Task: estimate the PET-OMAD-S (machine-learned potential) result for AgPb [P4/mmm, tetragonal] (remark: doubtful: the cell and its end members may not have kept one structure).
Answer: ΔE_mix vs. Fm-3m Pb and Fm-3m Ag 118.0 meV atom⁻¹